Calculated properties

Q: What does hybrid DFT (HSE06) give for Bi₄Ta₂O₁₁ (space group P-1, no. 2) (remark: without LO-TO splitting)?
A: The highest optical phonon frequency at Γ is 917 cm^-1.

Q: What does DFT (r2SCAN) give for K₂CoAgH₆ (space group P-3m1, no. 164)?
A: The average electron effective mass is 0.82 m0.

Q: What does r2SCAN+U give for HoCdMnScO₆ (space group Pm, no. 6) (remark: 4f moments left out; the magnetic order is undecided)?
A: The magnetization M is 0.00 μB per atom.

Q: What does r2SCAN+U give for HgNi₆O₇(01-13) surface (space group P-3m1, no. 164)?
A: The E_vac − E_VBM is 5.13 eV.

Task: estimate the MACE-MPA-0 (machine-learned potential) result for Mg2RuGa (space group P63/mmc).
Answer: lowest optical-branch frequency at the BZ center (negative for an imaginary mode) 69.25 cm^-1

Task: estimate the DFT (r2SCAN) result for Ba₂Cu₃O₂Se₂ (space group I4/mmm, no. 139).
Answer: average Bader charge of Ba 1.47 e, average Bader charge of Cu 0.55 e, average Bader charge of O -1.28 e and average Bader charge of Se -1.01 e

Task: estimate the r2SCAN+rVV10 result for RbTlHgTe₂ (space group P2/c, no. 13).
Answer: volume 38.0 Å³/atom

Q: What does r2SCAN0 give for seligmannite PbCuAsS₃?
A: The theoretical E_g is 2.60 eV.
Measurements on PbCuAsS3 (Pmn21) find a band gap of 1.31 eV (orthorhombic).